{"formula": "Pd3CuO", "sg": "Pm-3m", "xc": "GGA-PBEsol", "density of states within about 0.4 eV of the Fermi energy [states/eV per atom]": 0.569}
{"formula": "Ni4Bi2Sb2AsP3", "sg": "P1", "xc": "HSE06 hybrid DFT", "density of states within about 0.4 eV of the Fermi energy [states/eV per atom]": 0.259}